Computed values

formula & space group & theory & remark & net moment per formula unit [μB] \\
\hline
NaEuPO$_{4}$ & P3m1, no. 156 & r2SCAN+rVV10 & the magnetic order is undecided & 7.0 \\
Sr$_{2}$La$_{2}$MgTi$_{3}$O$_{12}$ & P1, no. 1 & r²SCAN & - & 0.00 \\